Within Stillinger-Weber (force field), Zn2SeTe (P3m1) is found to have a unit cell volume of 102.6 Å³, a number of formula units Z of 1 and a volume per atom of 25.64 Å³.
Within GGA-PBE, Sn2O3 (C2/m) is found to have a unit cell volume of 400.8 Å³ and a number of formula units Z of 4.
Hf2CN (R3m) was studied in GGA-PBEsol, where its unit cell volume (hexagonal axes, Z = 3) equals 179.0 Å³.
AuNb (Pmma) was studied in r2SCAN+SOC, where its unit cell volume equals 68.91 Å³ and its number of formula units Z equals 2.